## In<sub>2</sub>Zr<sub>3</sub>Si [#123]
HSE06 hybrid DFT results
unit cell volume: 122.3 Å³
number of formula units Z: 1
volume per atom: 20.39 Å³

## MoTaS<sub>2</sub>Se<sub>2</sub> [#156]
DFT-LDA results
unit cell volume (Z = 1): 112.5 Å³

## InFe<sub>2</sub>Ti [#123]
DFT-LDA results
unit cell volume: 52.16 Å³
number of atoms in the cell: 4

## Eu8CoAl3 [P63mc]
PBE+U results
unit cell volume (Z = 2): 783.8 Å³

## PtRuHfSi<sub>2</sub> [#119]
PET-OMat-S (machine-learned potential) results
unit cell volume (10 atoms): 156.5 Å³

## Ga4N [P-43m]
rev-vdW-DF2 results
unit cell volume: 84.06 Å³
number of atoms in the cell: 5

## Ga<sub>2</sub>ZnSiO<sub>6</sub> [#187]
r2SCAN+D3(BJ) results
unit cell volume (Z = 1): 103.3 Å³

## ScBiTe<sub>3</sub> [#160]
rev-vdW-DF2 results
unit cell volume (hexagonal axes, 15 atoms): 480.6 Å³
volume per atom: 32.04 Å³